Simulation summary

crystal & space group & system & method & remark & result \\
\hline
M-type holmium tantalate & - & interstitial tantalum & DD-RSH-CAM & further charges may be stable; 4f levels left out & transition level above valence band (+5/+3) 3.73 eV; transition level below conduction band (+5/+3) 3.24 eV; transition level above valence band (+3/+1) 4.42 eV; transition level below conduction band (+3/+1) 2.56 eV; transition level above valence band (+1/0) 5.19 eV; transition level below conduction band (+1/0) 1.79 eV \\
NaSrMg2F7 & Imma & - & r2SCAN shifted to the HSE06 gap & - & onset of direct absorption at 1 per μm 9.03 eV; theoretical onset above band gap 0.24 eV; onset of direct absorption at 10 per μm 9.82 eV; direct absorption at 589 nm 0.00 per μm; efficiency of an ideal solar cell 0.5 μm thick by direct absorption 0.0 % \\
YHBrCl & P-6m2 & - & r2SCAN+rVV10 shifted to the HSE06 gap & - & refractive index at long wavelengths 2.02; electronic permittivity 4.06; refractive index at 589 nm 2.07; birefringence at long wavelengths 0.090; birefringence at 589 nm 0.105; Abbe number 28 \\
Pt2SnS6 & C2/m & Sb on Sn's site & r2SCAN+rVV10 with HSE06 band edges & - & zero phonon line (hole capture at charge 0) 1.38 eV; relaxation energy (hole capture at charge 0) 0.21 eV; mean phonon energy (hole capture at charge 0) 34 meV; lower bound on the Huang Rhys factor (hole capture at charge 0) 6.0; classical barrier to nonradiative capture (hole capture at charge 0) 1.68 eV; emission peak if radiative (hole capture at charge 0) 1.17 eV \\
Pd13Fe3 & P4/mmm & - & r2SCAN & - & net magnetic moment 0.91 μB per atom \\
SnMgCu2Te4 & I-4 & vacant magnesium site, in the growth that favours it most & r2SCAN+rVV10 with HSE06 band edges & further charges may be stable & formation energy with Fermi level at valence band top (charge +2) 1.83 eV; formation energy with Fermi level at valence band top (charge -1) 1.41 eV; formation energy with Fermi level at valence band top (charge -2) 1.63 eV \\
SrLi2In2P2 & R-3m & - & rSCAN & - & density of states within about 0.2 eV of the Fermi level 0.147 states/eV per atom \\
BaAuAl2 & Cmcm & - & r2SCAN & - & shear modulus 30.5 GPa; Young's modulus 77.1 GPa; Poisson ratio 0.26; density 6.35 g/cm³; hydrostatic bulk modulus 52.1 GPa; universal anisotropy index 0.81 \\
SnNb2Ti3 & Cmmm & - & r2SCAN & - & volume 17.8 Å³ per atom \\
In12RhSc4 & Im-3m & - & r2SCAN & - & interband ε2 (3 eV) 16; interband ε2 (5 eV) 7.2 \\
NaInPbO4 & I-4 & - & PBEsol & doubtful & mean electronic relative permittivity 4.104; long-wavelength refractive index (mean over directions) 2.026 \\
columbite-type magnesium niobate & - & promethium on the magnesium site & r2SCAN with HSE06 band edges & further charges may be stable & zero phonon line (hole capture at charge 0) 4.36 eV; relaxation energy (hole capture at charge 0) 0.85 eV; mean phonon energy (hole capture at charge 0) 80 meV; lower bound on the Huang Rhys factor (hole capture at charge 0) 10.6; classical barrier to nonradiative capture (hole capture at charge 0) 3.63 eV; emission peak if radiative (hole capture at charge 0) 3.51 eV \\
Sc4CaSrO8 & F-43m & - & r2SCAN & - & lowest optical phonon at the zone centre (negative if imaginary) 156.2 cm⁻¹ \\
TaVGe & P-62m & - & r2SCAN & - & electrons per atom (filled shells, Ge 4p) 3.1; band centre from the Fermi level (filled shells, Ge 4p) -4.06 eV \\
cesium chlorochromate (CsCrO3Cl) & Pnma & - & r2SCAN & - & hole mass (along a) 2.7 m_e; hole mass (along b) 9.2 m_e \\
zinc hexafluorostannate (ZnSnF6) & R-3 & aluminum on the tin site & r2SCAN with HSE06 band edges & further charges may be stable & transition level above valence band (0/-1) 2.52 eV; transition level below conduction band (0/-1) 3.84 eV \\
Zn2CdMgS4 & Cm & +0.8% biaxial strain in the (001) plane & PBEsol & without LO-TO splitting & highest zone-center phonon frequency 346 cm⁻¹ \\
Pt4PdMo & C2/m & - & r2SCAN & - & states at Fermi level with spin-orbit coupling 1.04 per eV per atom \\
InZr2N MAX phase & - & - & r2SCAN & - & unscreened plasma energy of free electrons 3.73 eV; least unscreened plasma energy over polarisations 3.61 eV; lowest plasmon 14.53 eV; sunlight absorbed by an opaque piece 45 %; daylight through a 10 nm film 19 %; width of hyperbolic range 0.00 eV \\
Hg5SeS4 & P3m1 & - & r2SCAN + SOC & The undoped crystal's own electrons and holes change the coefficient by 10 μV/K or more up to 10¹⁹ per cm³ at 300 K, up to 10²⁰ at 600 K and up to 10²⁰ at 900 K, and the second set's often at heavier doping and lower temperature too. Those values, of which some even have their sign reversed, hang on the gap, and on giving electrons and holes the same relaxation time. r2SCAN can close a real gap & undoped Seebeck coefficient (a, 300 K) -99 μV/K; undoped Seebeck coefficient (a, 600 K) -77 μV/K; undoped Seebeck coefficient (a, 900 K) -65 μV/K \\
Pt(111) on CaO(110) (rock salt structure) & - & - & r2SCAN+rVV10 & - & spacing 2.33 Å \\
Li13P4N10Br3 & Fm-3m & - & r2SCAN & - & mean Bader charge (Li) 0.89 e; mean Bader charge (P) 3.51 e; mean Bader charge (N) -2.29 e; mean Bader charge (Br) -0.92 e \\
CeZnGeH & P3m1 & - & r2SCAN & - & energy above hull 0.0 meV/atom; cohesive energy 3.63 eV/atom; density 6.82 g/cm³ \\
YLaPTe & R3m & - & r2SCAN+rVV10 & - & daylight through a 10 nm film 55 %; width of hyperbolic range 0.58 eV; mean interband ε2 from 800 to 2500 nm 3.4 \\